Simulation summary

Within DFT (r2SCAN), NiAlSi [Pnma] is found to have a mean Bader atomic volume of nickel of 19.3 Å3, a mean Bader atomic volume of aluminum of 6.2 Å3 and a mean Bader atomic volume of silicon of 15.8 Å3.

Na6ZnSn2 [C2/m] was studied in DFT (r2SCAN), where its ∂Eg/∂p equals -54.9 meV/GPa, its calculated ∂Eg/∂(ln V) equals 0.96 eV, its calculated derivative of the smallest direct gap with respect to ln V equals -2.86 eV and its bulk modulus equals 17.4 GPa.

Within r2SCAN with HSE06 band edges, a N interstitial defect in hafnon (hafnium silicate) (growth conditions giving the lowest defect formation energy) is found to have an energy of formation for net charge +2 with the electron chemical potential at the VBM of 3.06 eV, an energy of formation for net charge 0 with the electron chemical potential at the VBM of 6.48 eV and an energy of formation for net charge -1 with the electron chemical potential at the VBM of 9.52 eV.

Within r2SCAN+U, monoclinic MgMnGe₂O₆ [No. 15] (temp. 600 K) is found to have a median MFP of heat-carrying phonons of 20 nm, a median heat-carrier speed of 3.3 km/s and a median lifetime of heat-carrying phonons of 5.0 ps.

BiVO4 [C2/m] was studied in hybrid DFT (HSE06), where its density equals 5.442 g/cc, its mean distance to the closest neighbouring atom equals 1.771 Å, its lattice constant a equals 10.78 Å, its unit-cell edge length b equals 10.13 Å, its lattice parameter c equals 7.352 Å and its conventional-cell β equals 99.80 degrees. Measurements on BiVO4 (pucherite, Pbcn) find a density of 6.69 g/cm³.

monoclinic ordered MgGe₀.₅Si₀.₅O₃ [No. 9] (-2.4% [001] uniaxial strain) was studied in DFT (LDA), where its calculated min. direct gap equals 3.576 eV.

Within hybrid DFT (HSE06), InNpSnCl6 [P-31c] is found to have a calculated bandgap of 3.46 eV.

Within r2SCAN+rVV10, In(101) on Y₂Si₂O₇(110) (thortveitite structure) (remark: this method failed a lab check: a work of adhesion's change between two substrates) is found to have an interface separation energy of 0.53 J/m², a work of adhesion (limited to the metal's work of cohesion) of 0.53 J/m² and a θc of 88 degrees.

Within PET-MAD-S 1.6 (machine-learned potential), monoclinic Ge₅C [No. 4] (+4.5% strain along the [010] axis, no transverse cell relaxation) is found to have a wavenumber of the lowest-lying optical phonon at the Brillouin zone centre (negative if imaginary) of 52.24 cm^-1.

Within r2SCAN+U, triclinic Rb₂CoNp₃O₁₂ [No. 1] is found to have a number of electrons in occupied 4p states per Rb atom of 6.0, an occupied Rb 4p band centre relative to the VBM of -9.53 eV, a number of electrons in occupied 3d states per Co atom of 6.7, an occupied Co 3d band centre relative to the VBM of -4.66 eV, a number of electrons in occupied 6d states per Np atom of 1.7 and an occupied Np 6d band centre relative to the VBM of -3.40 eV.

ZrVAl6 [P4/mmm] was studied in DFT (r2SCAN), where its bulk resistivity times mean free path along the axis where the product is largest equals 39.9 ×10⁻¹⁶ Ω m² and its transport spin polarisation equals -7 %.

tetragonal Mg₂RhH₅ [No. 129] was studied in DFT (r2SCAN), where its formation enthalpy equals -0.38 eV per atom.

monoclinic ordered Sn₀.₅Ge₀.₅Te [No. 5] was studied in PBE0 (remark: doubtful), where its calculated largest gap near EF equals 1.218 eV and its calculated ε(lowest unoccupied) − ε(highest occupied) equals 1.218 eV.

Within r2SCAN+rVV10, LiEuBi [Pnma] is found to have a D(EF) of 0.11 per eV per atom.

tetragonal Ti₂Mn₂Ir₂GaGe [No. 115] was studied in DFT (r2SCAN), where its ωp equals 2.39 eV, its rms electron group velocity at EF equals 2.09 ×10⁵ m/s, its interconnect figure of merit ρλ equals 19.9 ×10⁻¹⁶ Ω m², its ωp,min equals 2.14 eV, its maximum plasma frequency equals 2.50 eV and its ρ0λ along the best axis equals 18.4 ×10⁻¹⁶ Ω m².

Be migration by the interstitial mechanism in Be2Ge2AsP3 [C2] (charge: 2, path: the easiest) was studied in r2SCAN on a learned potential's paths, where its migration energy ΔEm equals 0.30 eV.

Within DFT (r2SCAN), Y4Ru3In [P4/mmm] is found to have an ωp of 4.35 eV, an rms electron group velocity at EF of 5.41 ×10⁵ m/s, an interconnect figure of merit ρλ of 15.0 ×10⁻¹⁶ Ω m², an ωp,min of 4.19 eV, a maximum plasma frequency of 4.66 eV and a ρ0λ along the best axis of 13.7 ×10⁻¹⁶ Ω m².

Within r2SCAN and r2SCAN+rVV10, orthorhombic SrB₂Se₆ [No. 36] (remark: signs depend on the cell's orientation) is found to have an ionic part of the EO coefficient r51 of 1.15 pm/V, an ionic part of the EO coefficient r23 of 0.66 pm/V, an ionic part of the EO coefficient r33 of 0.00 pm/V, an ionic part of the EO coefficient r42 of 0.19 pm/V and an ionic part of the EO coefficient r13 of -0.52 pm/V.

Within TM, orthorhombic HfNbMo₂C₄ [No. 65] is found to have a formation enthalpy of -0.41 eV per atom.

orthorhombic YFeSi [No. 62] (double counting: fixed, bands: pbesol, kelvin: 600) was studied in PBEsol+DMFT at 600 K with a fixed double counting, where its relative DMFT spectral weight of the magnetic ions at the poorer gap edge (taken as 0 for no gap or a gap set by a wide band) equals 0.00 %.

Within DFT (PBEsol), ScInZnSe3 [Cmcm] (remark: doubtful) is found to have an ε∞ (isotropic average) of 11.21 and a long-wavelength refractive index n∞ averaged over polarisation directions of 3.348.

Within r2SCAN+rVV10, C14H12N2O5 [P-1] is found to have a number of electrons in occupied 2p states per N atom of 3.3 and an occupied N 2p band centre relative to the VBM of -5.17 eV.

cubic Cd₄OSe₃ [No. 215] was studied in hybrid DFT (HSE06), where its BTE-calculated a-axis lattice thermal conductivity κL at room temperature at the HSE06 level equals 3.35 W m-1 K-1, its κph,b (300 K, HSE06 BTE) equals 3.35 W m-1 K-1, its lattice part of the thermal conductivity parallel to c at room temperature (Boltzmann transport theory, HSE06 hybrid DFT) equals 3.35 W m-1 K-1, its phonon mean free path at which the normalized cumulative κL reaches 0.5 (BTE with HSE06, T = 300 K) equals 60.3 nm, its κL,avg (300 K, isotopically pure, BTE, HSE06) equals 3.38 W m-1 K-1 and its proportion of heat-carrying phonon scattering due to 4-phonon interactions at room temperature (Peierls-Boltzmann equation, HSE06 hybrid functional) equals 20.6 %.

tetragonal SrZn₂InSn [No. 107] was studied in DFT (r2SCAN), where its formation enthalpy equals -0.38 eV per atom.

Within DFT (r2SCAN), monoclinic Ba₃Zn₄In₂ [No. 12] is found to have an ωp of 2.51 eV, an rms electron group velocity at EF of 3.12 ×10⁵ m/s, an interconnect figure of merit ρλ of 27.2 ×10⁻¹⁶ Ω m², an ωp,min of 1.75 eV, a maximum plasma frequency of 3.10 eV and a ρ0λ along the best axis of 18.9 ×10⁻¹⁶ Ω m².

orthorhombic Cd₂PdO₄ [No. 55] was studied in DFT (r2SCAN), where its number of electrons in occupied 4d states per Cd atom equals 9.9, its occupied Cd 4d band centre relative to the VBM equals -7.19 eV, its number of electrons in occupied 4d states per Pd atom equals 7.9, its occupied Pd 4d band centre relative to the VBM equals -3.91 eV, its number of electrons in occupied 2p states per O atom equals 5.1 and its occupied O 2p band centre relative to the VBM equals -3.15 eV.

Within DFT (r2SCAN), rhombohedral Ca₂RuAl₃ [No. 166] is found to have an ωp of 4.05 eV, an rms electron group velocity at EF of 4.47 ×10⁵ m/s, an interconnect figure of merit ρλ of 14.5 ×10⁻¹⁶ Ω m², an ωp,min of 3.75 eV, a maximum plasma frequency of 4.60 eV and a ρ0λ along the best axis of 11.4 ×10⁻¹⁶ Ω m².

A N-for-O substitution in hexagonal Ba₃(BO₃)P [No. 194] was studied in r2SCAN with HSE06 band edges (remark: further charges may be stable), where its ZPL energy for electron capture by the 0 charge state equals 1.66 eV, its reorganization energy for electron capture by the q = 0 defect equals 0.65 eV, its mean phonon energy ħω for electron capture at q = 0 equals 64 meV, its Huang–Rhys factor (lower bound) for electron capture in the 0 charge state equals 10.2 and its Eem (radiative e⁻ capture, initial charge 0) equals 1.01 eV.

tetragonal ordered WFe₃Si₀.₅Ge₁.₅ [No. 107] was studied in vdW-DF-cx, where its calculated bandgap equals 0.00 eV.

the cubic BAs(111)B/orthorhombic BaZnOS(110) heterointerface was studied in r2SCAN+rVV10 with HSE06 band edges, where its VBO (BAs − BaZnOS) equals 1.82 eV and its CBO (BAs − BaZnOS) equals 0.19 eV.

GeSiAsP [P3m1] was studied in r2SCAN+rVV10, where its number of electrons in occupied 4p states per As atom equals 3.4, its occupied As 4p band centre relative to the VBM equals -3.54 eV, its number of electrons in occupied 3p states per P atom equals 3.6 and its occupied P 3p band centre relative to the VBM equals -4.21 eV.

Within r2SCAN+rVV10, double perovskite Cs₂LiLuCl₆ is found to have an atomic volume of 27.4 Å3/atom.